First-principles data

r2SCAN meta-GGA gives Cu2O3 (space group R-3c) (at 600 K) a lattice thermal conductivity (a) of 12 W/(m K), a lattice thermal conductivity (b) of 12 W/(m K) and a lattice thermal conductivity (c) of 13 W/(m K).

r2SCAN meta-GGA predicts that MgGa2SnN4 (space group I-42m) (at 600 K) has a lattice thermal conductivity of 30 W/(m K), an isotopically pure lattice thermal conductivity of 31 W/(m K), a lattice thermal conductivity in 100 nm grains of 13 W/(m K), a lattice thermal diffusivity of 9.9 mm²/s, an isochoric heat capacity of 3.00 MJ/(m³ K) and a heat capacity weighted anharmonic linewidth percent of frequency of 0.99.

r2SCAN meta-GGA predicts that CdAsP (space group I212121, No. 24) (for T = 600 K) has a lattice thermal conductivity of 2.0 W/(m K), an isotopically pure lattice thermal conductivity of 2.0 W/(m K), a lattice thermal conductivity in 100 nm grains of 1.4 W/(m K), a lattice thermal diffusivity of 1.2 mm²/s, an isochoric heat capacity of 1.70 MJ/(m³ K) and a heat capacity weighted anharmonic linewidth percent of frequency of 3.5.

r2SCAN+U gives CaFeGaO4 (space group Cmcm, No. 63) (for T = 600 K) a lattice thermal conductivity (a) of 6.5 W/(m K), a lattice thermal conductivity (b) of 4.9 W/(m K) and a lattice thermal conductivity (c) of 13 W/(m K).